{"formula": "BiZrO4", "sg": "P-1", "xc": "HSE06 with spin-orbit coupling", "calculated bandgap [eV]": 2.3}
{"formula": "zircon-type hafnium silicate", "xc": "GW (G0W0@r2SCAN)", "calculated bandgap [eV]": 8.2, "experimental value": "HfSiO4 (amorphous): band gap 6.0 eV"}